Simulation summary

rigid-ion Morse (force field) predicts that ordered Mg0.375Zn0.625O (Cm, No. 8) has a unit cell volume of 394.2 Å³ and a number of atoms in the cell of 32.
r²SCAN predicts that ordered Ge0.5Sn2.5N4 (I-4, No. 82) has a unit cell volume (28 atoms) of 399.0 Å³.
r2SCAN+D3(BJ) gives Zr2SnPtSe8 (P3m1) a unit cell volume of 295.3 Å³ and a number of atoms in the cell of 12.
PET-MAD-S 1.6 (machine-learned potential) predicts that CdFHgP (P-6m2, No. 187) has a unit cell volume of 84.90 Å³ and a number of formula units Z of 1.
MACE-MPA-0+D3(BJ) (machine-learned potential) gives rhombohedral lanthanum gallium oxide a unit cell volume (hexagonal axes, 30 atoms) of 356.8 Å³ and a volume per atom of 11.89 Å³.
r2SCAN+rVV10 predicts that KLu5S8 (C2/m, No. 12) has a unit cell volume of 690.2 Å³, a number of atoms in the cell of 28 and a volume per atom of 24.65 Å³.
r2SCAN+SOC predicts that YPt2Li (I4/mmm) has a unit cell volume of 139.4 Å³, a number of atoms in the cell of 8 and a volume per atom of 17.42 Å³.
r²SCAN gives BeSi16C13N2 (Pm) a unit cell volume (Z = 1) of 336.0 Å³ and a volume per atom of 10.50 Å³.